First-principles data

[r2SCAN, harmonic] BaCu2As2 (I4/mmm): edge wavenumber ratio ν_high/ν_low for the first gap in the r2SCAN lattice vibration spectrum (1 in the absence of a gap) = 1.18, zero-point energy (ZPE) calculated with r2SCAN = 22.6 meV atom⁻¹, S_vib(298 K, r2SCAN) = 208.0 J/(mol K)
[r2SCAN, harmonic] hexagonal cesium iridium bromide Cs3Ir2Br9 (#194), element: Cs: edge wavenumber ratio ν_high/ν_low for the first gap in the r2SCAN lattice vibration spectrum (1 in the absence of a gap) = 1.07, zero-point energy (ZPE) calculated with r2SCAN = 19.6 meV atom⁻¹, S_vib(298 K, r2SCAN) = 665 J/(mol K), mean vibration frequency of cesium atoms with the r²SCAN meta-GGA = 49 cm-1, mean force constant of Cs (r2SCAN) = 20 N/m
[harmonic phonons (r2SCAN, with PBE+U's Born charges)] orthorhombic vanadium monoxide (VO) (#59): edge wavenumber ratio ν_high/ν_low for the first gap in the r2SCAN lattice vibration spectrum (1 in the absence of a gap) = 1.14, zero-point energy (ZPE) calculated with r2SCAN = 64.2 meV atom⁻¹, S_vib(298 K, r2SCAN) = 34.6 J/(mol K), r²SCAN-calculated harmonic lattice heat capacity Cv at 298 K = 39.2 J/(mol K) [experimental value: VO (Fm-3m): standard entropy 39 J/(mol K) (298 K), heat capacity 10.86 cal/(mol K) (298 K)]
[r2SCAN, harmonic] fluorite-type ScH2 (Fm-3m): edge wavenumber ratio ν_high/ν_low for the first gap in the r2SCAN lattice vibration spectrum (1 in the absence of a gap) = 3.05, zero-point energy (ZPE) calculated with r2SCAN = 150.9 meV atom⁻¹, S_vib(298 K, r2SCAN) = 27.9 J/(mol K)
[r2SCAN, harmonic] rock-salt scandium mononitride (ScN) (#225): edge wavenumber ratio ν_high/ν_low for the first gap in the r2SCAN lattice vibration spectrum (1 in the absence of a gap) = 1, maximum phonon energy ħω_max (r²SCAN) = 673 cm-1, lowest optical phonon frequency ω_opt(Γ) in r2SCAN (< 0 if imaginary) = 300 cm-1, r²SCAN-calculated harmonic lattice heat capacity Cv at 298 K = 37.4 J/(mol K) [experimental value: heat capacity 37.1 J/(mol K) (298.15 K)]
[r2SCAN, harmonic] tetragonal lithium lanthanum orthosilicate (LiLaSiO4) (#82): edge wavenumber ratio ν_high/ν_low for the first gap in the r2SCAN lattice vibration spectrum (1 in the absence of a gap) = 1.13, zero-point energy (ZPE) calculated with r2SCAN = 81.5 meV atom⁻¹, S_vib(298 K, r2SCAN) = 119.0 J/(mol K)
[harmonic phonons (r2SCAN+rVV10, with PBE+U's Born charges)] rhombohedral cesium lutetium chromium sulfide Cs2LuCrS4 (#166): edge wavenumber ratio ν_high/ν_low for the first gap in the r2SCAN lattice vibration spectrum (1 in the absence of a gap) = 1, zero-point energy (ZPE) calculated with r2SCAN = 32.3 meV atom⁻¹, S_vib(298 K, r2SCAN) = 273.6 J/(mol K), r²SCAN-calculated harmonic lattice heat capacity Cv at 298 K = 185.6 J/(mol K)
[r2SCAN, harmonic] hexagonal calcium lead fluoride Ca2PbF6 (#174): edge wavenumber ratio ν_high/ν_low for the first gap in the r2SCAN lattice vibration spectrum (1 in the absence of a gap) = 1, zero-point energy (ZPE) calculated with r2SCAN = 40.7 meV atom⁻¹, S_vib(298 K, r2SCAN) = 252.9 J/(mol K), r²SCAN-calculated harmonic lattice heat capacity Cv at 298 K = 201.6 J/(mol K)
[r2SCAN+rVV10, harmonic] rhombohedral potassium sodium barium antimonide K3NaBaSb2 (#160), element: Ba: edge wavenumber ratio ν_high/ν_low for the first gap in the r2SCAN lattice vibration spectrum (1 in the absence of a gap) = 1.11, zero-point energy (ZPE) calculated with r2SCAN = 17.3 meV atom⁻¹, S_vib(298 K, r2SCAN) = 340.9 J/(mol K), mean vibration frequency of barium atoms with the r²SCAN meta-GGA = 55 cm-1, mean force constant of Ba (r2SCAN) = 33 N/m, 1D u_rms(Ba) at 0 K (r2SCAN) = 0.0566 Å
[r2SCAN+rVV10, harmonic] monoclinic palladium platinum chloride PdPt2Cl6 (#12): edge wavenumber ratio ν_high/ν_low for the first gap in the r2SCAN lattice vibration spectrum (1 in the absence of a gap) = 1.34, zero-point energy (ZPE) calculated with r2SCAN = 36.6 meV atom⁻¹, S_vib(298 K, r2SCAN) = 297.9 J/(mol K)
[r2SCAN, harmonic] hexagonal ScPdSn intermetallic (#190), element: Sn: edge wavenumber ratio ν_high/ν_low for the first gap in the r2SCAN lattice vibration spectrum (1 in the absence of a gap) = 1, zero-point energy (ZPE) calculated with r2SCAN = 26.5 meV atom⁻¹, S_vib(298 K, r2SCAN) = 110.7 J/(mol K), mean vibration frequency of tin atoms with the r²SCAN meta-GGA = 127 cm-1, mean force constant of Sn (r2SCAN) = 130 N/m, 1D u_rms(Sn) at 0 K (r2SCAN) = 0.037 Å
[r2SCAN, harmonic] cubic scandium cobalt carbide ScCo3C (#221): edge wavenumber ratio ν_high/ν_low for the first gap in the r2SCAN lattice vibration spectrum (1 in the absence of a gap) = 1.69, zero-point energy (ZPE) calculated with r2SCAN = 52.0 meV atom⁻¹, S_vib(298 K, r2SCAN) = 121.0 J/(mol K)
[r2SCAN+D4, harmonic] monoclinic aluminum molybdenum oxide AlMoO4 (#12): edge wavenumber ratio ν_high/ν_low for the first gap in the r2SCAN lattice vibration spectrum (1 in the absence of a gap) = 1, zero-point energy (ZPE) calculated with r2SCAN = 83.6 meV atom⁻¹, S_vib(298 K, r2SCAN) = 79.2 J/(mol K), r²SCAN-calculated harmonic lattice heat capacity Cv at 298 K = 102.0 J/(mol K)
[r2SCAN, harmonic] tetragonal TiZnAl2 intermetallic (#123): edge wavenumber ratio ν_high/ν_low for the first gap in the r2SCAN lattice vibration spectrum (1 in the absence of a gap) = 1, zero-point energy (ZPE) calculated with r2SCAN = 44.4 meV atom⁻¹, S_vib(298 K, r2SCAN) = 97.6 J/(mol K)
[r2SCAN, harmonic] LiMgHg2 (P4/mmm): edge wavenumber ratio ν_high/ν_low for the first gap in the r2SCAN lattice vibration spectrum (1 in the absence of a gap) = 2.1, zero-point energy (ZPE) calculated with r2SCAN = 26.5 meV atom⁻¹, S_vib(298 K, r2SCAN) = 171.6 J/(mol K)
[r2SCAN+rVV10, harmonic] orthorhombic potassium aurate (KAuO2) (#63): edge wavenumber ratio ν_high/ν_low for the first gap in the r2SCAN lattice vibration spectrum (1 in the absence of a gap) = 1.59, zero-point energy (ZPE) calculated with r2SCAN = 54.4 meV atom⁻¹, S_vib(298 K, r2SCAN) = 107.6 J/(mol K)
[r2SCAN, harmonic] Li2PtNbO2 (P-6m2): edge wavenumber ratio ν_high/ν_low for the first gap in the r2SCAN lattice vibration spectrum (1 in the absence of a gap) = 1, zero-point energy (ZPE) calculated with r2SCAN = 63.0 meV atom⁻¹, S_vib(298 K, r2SCAN) = 118.2 J/(mol K)
[r2SCAN+rVV10, harmonic] LiSn2As3O12 (Cmm2), element: Sn: edge wavenumber ratio ν_high/ν_low for the first gap in the r2SCAN lattice vibration spectrum (1 in the absence of a gap) = 1, zero-point energy (ZPE) calculated with r2SCAN = 78.8 meV atom⁻¹, S_vib(298 K, r2SCAN) = 277 J/(mol K), mean vibration frequency of tin atoms with the r²SCAN meta-GGA = 221 cm-1, mean force constant of Sn (r2SCAN) = 469 N/m, 1D u_rms(Sn) at 0 K (r2SCAN) = 0.0289 Å
[r2SCAN+rVV10, harmonic] BaSrBr4 (Pmc21), element: Sr: edge wavenumber ratio ν_high/ν_low for the first gap in the r2SCAN lattice vibration spectrum (1 in the absence of a gap) = 1, zero-point energy (ZPE) calculated with r2SCAN = 17.3 meV atom⁻¹, S_vib(298 K, r2SCAN) = 283.8 J/(mol K), mean vibration frequency of strontium atoms with the r²SCAN meta-GGA = 94 cm-1, mean force constant of Sr (r2SCAN) = 54 N/m, 1D u_rms(Sr) at 0 K (r2SCAN) = 0.0515 Å
[r2SCAN, harmonic] tetragonal lanthanum rhodium germanide La3Rh4Ge16 (#139): edge wavenumber ratio ν_high/ν_low for the first gap in the r2SCAN lattice vibration spectrum (1 in the absence of a gap) = 1, zero-point energy (ZPE) calculated with r2SCAN = 26.3 meV atom⁻¹, S_vib(298 K, r2SCAN) = 897 J/(mol K)
[r2SCAN, harmonic] rhombohedral thallium lanthanum selenide TlLaSe2 (#166), element: Tl: edge wavenumber ratio ν_high/ν_low for the first gap in the r2SCAN lattice vibration spectrum (1 in the absence of a gap) = 1, zero-point energy (ZPE) calculated with r2SCAN = 17.3 meV atom⁻¹, S_vib(298 K, r2SCAN) = 195.6 J/(mol K), mean vibration frequency of thallium atoms with the r²SCAN meta-GGA = 39 cm-1, mean force constant of Tl (r2SCAN) = 21 N/m, 1D u_rms(Tl) at 0 K (r2SCAN) = 0.0475 Å
[r2SCAN, harmonic] monoclinic RaAcPt2 intermetallic (#11): edge wavenumber ratio ν_high/ν_low for the first gap in the r2SCAN lattice vibration spectrum (1 in the absence of a gap) = 1, zero-point energy (ZPE) calculated with r2SCAN = 12.4 meV atom⁻¹, S_vib(298 K, r2SCAN) = 219.2 J/(mol K)
[r2SCAN+rVV10, harmonic] ZnBeGe2N4 (Pmn21), element: Ge: edge wavenumber ratio ν_high/ν_low for the first gap in the r2SCAN lattice vibration spectrum (1 in the absence of a gap) = 1.27, zero-point energy (ZPE) calculated with r2SCAN = 89.6 meV atom⁻¹, S_vib(298 K, r2SCAN) = 106.4 J/(mol K), mean vibration frequency of germanium atoms with the r²SCAN meta-GGA = 285 cm-1, mean force constant of Ge (r2SCAN) = 454 N/m, 1D u_rms(Ge) at 0 K (r2SCAN) = 0.0322 Å
[r2SCAN, harmonic] TaOsSb (F-43m), element: Sb: edge wavenumber ratio ν_high/ν_low for the first gap in the r2SCAN lattice vibration spectrum (1 in the absence of a gap) = 1, zero-point energy (ZPE) calculated with r2SCAN = 29.4 meV atom⁻¹, S_vib(298 K, r2SCAN) = 101.1 J/(mol K), r²SCAN-calculated harmonic lattice heat capacity Cv at 298 K = 71.1 J/(mol K), mean vibration frequency of antimony atoms with the r²SCAN meta-GGA = 170 cm-1, 1D u_rms(Sb) at 298 K (r2SCAN) = 0.059 Å